DFT results

crystal & symmetry & theory & result \\
\hline
In4P2AsSb & Cm & PET-MAD-S 1.6 (machine-learned potential) & cell volume V 456.3 Å³; number of formula units Z 2 \\
Tl3Pr3HfS8 & R-3m & r2SCAN+rVV10 & cell volume V (hexagonal axes, Z = 3) 1288 Å³ \\
Zn2HgS3 & P3m1, no. 156 & PET-OMAD-S (machine-learned potential) & volume of the unit cell 126.6 Å³; number of formula units Z 1 \\
RbCoGaF6 & P312 & MACE-MPA-0 (machine-learned potential) & conventional cell volume 156.2 Å³; number of atoms in the cell 9 \\
Co3Ge2 & P-6m2, no. 187 & DFT-r2SCAN & unit cell volume 64.10 Å³; number of atoms in the cell 5 \\
SnCo3B & Pm-3m, no. 221 & DFT-r2SCAN & unit cell volume 57.35 Å³; number of atoms in the cell 5 \\
NiDy2BaO5 & Immm, no. 71 & r2SCAN+U & volume of the unit cell (18 atoms) 245.5 Å³ \\
CdS & P63mc, no. 186 & DFT-PBE & unit-cell volume (8 atoms) 209.3 Å³ \\
Al6WTaTi4 & C2/m, no. 12 & DFT-HSE06 & unit cell volume 380.4 Å³; number of atoms in the cell 24; volume per atom 15.85 Å³ \\
AgLi3Pd4Zr4 & Imm2, no. 44 & DFT-r2SCAN & cell volume V 417.5 Å³; number of atoms in the cell 24; volume per atom 17.40 Å³ \\
SnCu4Sb & P4/mmm, no. 123 & r2SCAN+SOC & unit cell volume (6 atoms) 95.70 Å³ \\
Zn4Hg2SeTe5 & P3m1, no. 156 & Stillinger-Weber (force field) & cell volume 349.9 Å³; number of atoms in the cell 12; volume per atom 29.16 Å³ \\